Simulation summary

According to r2SCAN, Ag4S2F3 (#15) has a unit cell volume (Z = 4) of 575.3 Å³.
At the r2SCAN level, GeC7 (#215) shows a unit cell volume (Z = 1) of 57.12 Å³.
According to MACE-MPA-0 (machine-learned potential), LaNi2Zn (P63/mmc) has a unit cell volume (Z = 6) of 397.8 Å³ and a volume per atom of 16.57 Å³.
At the MACE-MPA-0 (machine-learned potential) level, CsRbCa2Sb2 (#99) shows a unit cell volume (6 atoms) of 250.0 Å³ and a volume per atom of 41.66 Å³.
According to MACE-MPA-0 (machine-learned potential), ZrTi2GeO8 (#82) has a unit cell volume of 249.2 Å³ and a number of formula units Z of 2.
At the MACE-MPA-0+D3(BJ) (machine-learned potential) level, Ge2PbSiN4O2 (#1) shows a unit cell volume (Z = 1) of 144.9 Å³.
According to BLYP, rhombohedral bismuth triiodide (remark: it relaxed far from the starting structure) has a unit cell volume (hexagonal axes, 24 atoms) of 2141 Å³.
According to r2SCAN+rVV10, Sb3SeI4Cl3 (#156) has a unit cell volume of 394.6 Å³ and a number of atoms in the cell of 11.
At the r2SCAN+rVV10 level, YbGa5 (#139) shows a unit cell volume (24 atoms) of 456.2 Å³.
At the LDA level, Cu2ZrTe3 (#11) shows a unit cell volume of 290.6 Å³, a number of atoms in the cell of 12 and a volume per atom of 24.22 Å³.
According to rev-vdW-DF2, Al3B5N8 (#38) has a unit cell volume of 349.2 Å³ and a number of atoms in the cell of 32.
According to r2SCAN, TlBaO2Br (C2/m) has a unit cell volume of 485.8 Å³ and a number of formula units Z of 4.
According to optB88-vdW, Ba4Ag3Ge20 (Pm-3n) has a unit cell volume of 1321 Å³ and a number of formula units Z of 2.
According to r2SCAN+rVV10, Mg4CdTeSe4 (#44) has a unit cell volume of 554.2 Å³ and a number of atoms in the cell of 20.
At the r2SCAN+rVV10 level, AuIn2SnBi (#156) shows a unit cell volume (5 atoms) of 134.8 Å³ and a volume per atom of 26.95 Å³.
At the r2SCAN level, BaCrMnAs2 (Cccm) shows a unit cell volume of 457.2 Å³ and a number of atoms in the cell of 20.
According to r2SCAN+rVV10, MoPtS3Te (#156) has a unit cell volume of 123.8 Å³ and a number of formula units Z of 1.
At the r2SCAN level, Co2Ni5Si (#139) shows a unit cell volume (Z = 2) of 168.6 Å³.
At the r2SCAN+rVV10 level, CoCu2GeAs3 (#44) shows a unit cell volume of 254.1 Å³, a number of atoms in the cell of 14 and a volume per atom of 18.15 Å³.
At the r2SCAN+rVV10 level, SrCaNiGa (#160) shows a unit cell volume (hexagonal axes, 12 atoms) of 348.1 Å³.
According to r2SCAN, Ca2AlGe (#38) has a unit cell volume (8 atoms) of 210.6 Å³.
At the rev-vdW-DF2 level, zirconium diiodide (ZrI2) (#148) shows a unit cell volume (hexagonal axes) of 1806 Å³ and a number of atoms in the cell of 54.
At the PBEsol level, MnGa (P213) shows a unit cell volume of 104.1 Å³ and a number of atoms in the cell of 8.
At the r2SCAN level, YNb3O6 (P6322) shows a unit cell volume (20 atoms) of 255.2 Å³ and a volume per atom of 12.76 Å³.
At the SevenNet-l3i5 (machine-learned potential) level, Au2In2Sn (#156) shows a unit cell volume of 126.7 Å³ and a number of atoms in the cell of 5.
At the r2SCAN level, K3Zn2F8 (R-3m) shows a unit cell volume (hexagonal axes) of 629.1 Å³ and a number of formula units Z of 3.
According to r2SCAN, AgIr2O5 (P2/m) has a unit cell volume of 181.8 Å³ and a number of atoms in the cell of 16.
At the PET-OMat-S (machine-learned potential) level, BST50 (BaSrTi2O6) (#123) shows a unit cell volume of 126.9 Å³ and a number of atoms in the cell of 10.
At the PBE level, thulium nickel borocarbide (TmNi2B2C) (#139) shows a unit cell volume of 129.7 Å³ and a number of formula units Z of 2.
At the PBE level, AgInOSe (#156) shows a unit cell volume of 85.80 Å³ and a number of formula units Z of 1.
According to r2SCAN, Sc3C2 (P-3m1) has a unit cell volume of 83.27 Å³ and a number of formula units Z of 1.
At the r2SCAN level, TiV (Pm-3m) shows a unit cell volume (2 atoms) of 32.46 Å³ and a volume per atom of 16.23 Å³.